Q: What does r²SCAN give for Ra3Ba4AcCoHf7O24 in P3, trigonal?
A: The volume of the unit cell is 590.4 Å³ and the number of formula units Z is 1.

Task: estimate the r²SCAN+rVV10 result for tungsten nickel phosphide (WNi3P5) in Pm, monoclinic.
Answer: unit-cell volume 949.7 Å³, number of formula units Z 8 and volume per atom 13.19 Å³

Task: estimate the GGA-PBEsol result for barium aluminum gallium oxide (BaAl2Ga2O7) in P6_3/m, hexagonal.
Answer: conventional cell volume (24 atoms) 293.3 Å³ and volume per atom 12.22 Å³

Task: estimate the r²SCAN result for NbCuBe4 in Cmmm.
Answer: volume of the unit cell 121.7 Å³, number of atoms in the cell 12 and volume per atom 10.14 Å³

Task: estimate the r²SCAN result for NbO2F in Pc, monoclinic.
Answer: conventional cell volume (8 atoms) 118.9 Å³ and volume per atom 14.86 Å³

Task: estimate the r²SCAN+D3(BJ) result for Bi2TaNbO8 in C2.
Answer: unit-cell volume (24 atoms) 312.5 Å³

Task: estimate the r²SCAN result for magnesium indium gallium oxide (MgIn2Ga2O7) in P6_3mc, hexagonal.
Answer: volume of the unit cell (Z = 2) 277.7 Å³

Task: estimate the MACE-MPA-0 (machine-learned potential) result for KLaTiBiO6 in F-43m, cubic.
Answer: conventional cell volume 564.7 Å³ and number of atoms in the cell 40

Q: What does rigid-ion Morse (force field) give for GeSi3O8 in P3, trigonal?
A: The unit cell volume is 211.5 Å³ and the number of formula units Z is 1.

Q: What does r²SCAN give for Ba3ZnSb2O9 in P6_3/mmc, hexagonal?
A: The unit-cell volume is 431.7 Å³ and the number of formula units Z is 2.

Task: estimate the HSE06 result for TlSbTe2 in C2/m, monoclinic.
Answer: unit cell volume (Z = 2) 271.1 Å³

Task: estimate the GGA-PBEsol result for Ge2ZrHfO6 in Pmm2, orthorhombic.
Answer: unit cell volume 136.5 Å³, number of formula units Z 1 and volume per atom 13.65 Å³

Task: estimate the PET-OMAD-S (machine-learned potential) result for Ba2SrGa intermetallic in P4/mmm, tetragonal.
Answer: unit cell volume 172.7 Å³ and number of formula units Z 1

Q: What does GGA-PBEsol give for nickel silicide (Ni2Si) in P4/nmm, tetragonal?
A: The unit cell volume (Z = 2) is 66.97 Å³.

Q: What does r²SCAN give for HfZrCN in R3m, rhombohedral?
A: The cell volume (hexagonal axes) is 147.8 Å³, the number of formula units Z is 3 and the volume per atom is 12.32 Å³.

Task: estimate the r²SCAN result for lanthanum manganese cobalt phosphide (LaMnCoP2) in I-4m2, tetragonal.
Answer: volume of the conventional unit cell 159.9 Å³, number of formula units Z 2 and volume per atom 15.99 Å³

Q: What does BEEF-vdW give for yttrium hafnium phosphide (Y2HfP3) in C2/m, monoclinic?
A: The unit cell volume (Z = 2) is 250.4 Å³ and the volume per atom is 20.87 Å³.

Task: estimate the r²SCAN result for Ce2Mn2Cu6Zn9 intermetallic in R-3m, rhombohedral.
Answer: unit cell volume (hexagonal axes, 57 atoms) 869.8 Å³

Q: What does GGA-PBE give for CuAu-ordered GaAlN2?
A: The conventional cell volume is 44.82 Å³, the number of atoms in the cell is 4 and the volume per atom is 11.20 Å³.

Task: estimate the r²SCAN+SOC result for lanthanum palladium gallium silicide (La2Pd4Ga3Si) in P-4m2, tetragonal.
Answer: cell volume V (Z = 1) 193.0 Å³ and volume per atom 19.30 Å³

Task: estimate the r²SCAN result for Rb2CaCl2Br2 in I4/mmm, tetragonal.
Answer: unit cell volume 494.1 Å³ and number of formula units Z 2

Task: estimate the r²SCAN+rVV10 result for CrAu5 intermetallic in P2/m, monoclinic (remark: not the ground state).
Answer: unit cell volume (6 atoms) 101.5 Å³

Task: estimate the rSCAN result for Zn3SSeTe in P3m1, trigonal.
Answer: unit cell volume 139.9 Å³ and number of formula units Z 1

Task: estimate the GGA-PBEsol result for chromium iron cobalt germanide (CrFeCo4Ge2) in R-3m, rhombohedral.
Answer: volume of the unit cell (hexagonal axes, Z = 3) 272.3 Å³

Task: estimate the GGA-PBEsol result for rock-salt LaS.
Answer: conventional cell volume 195.6 Å³ and number of formula units Z 4

Q: What does PW91 give for hafnium titanium carbide (HfTiC2) in R-3m, rhombohedral?
A: The cell volume (hexagonal axes, 12 atoms) is 137.7 Å³.

Q: What does mBEEF give for Zr4Te3Se in Pm?
A: The volume of the unit cell is 186.3 Å³ and the number of formula units Z is 1.

Task: estimate the LDA result for hafnium nickel silicide (HfNiSi) in F-43m, cubic.
Answer: conventional cell volume 183.0 Å³ and number of atoms in the cell 12

Task: estimate the r²SCAN result for Ti4B4CO in R3m, rhombohedral.
Answer: conventional cell volume (hexagonal axes, Z = 3) 273.0 Å³ and volume per atom 9.100 Å³

Task: estimate the r²SCAN+U result for barium titanium rhenium oxide (Ba2TiReO6) in P2_1/m, monoclinic.
Answer: volume of the conventional unit cell 596.4 Å³ and number of atoms in the cell 40

Q: What does r²SCAN give for barium iridium oxide (Ba3Ir2O9) in R-3m, rhombohedral?
A: The unit cell volume (hexagonal axes) is 587.2 Å³ and the number of atoms in the cell is 42.

Q: What does r²SCAN give for Cs2Mg(H2P2O7)2·2H2O in P-1, triclinic?
A: The unit cell volume is 389.4 Å³, the number of atoms in the cell is 31 and the volume per atom is 12.56 Å³.